compound, symmetry, functional, result
monoclinic BaAlCl₅, "C2/c, #15", HSE06, calculated least direct gap 6.06 eV; calculated band gap with spin-orbit coupling 6.04 eV
tetragonal La₃YCu₂O₈, "P4mm, #99", HSE06, calculated least direct gap 2.61 eV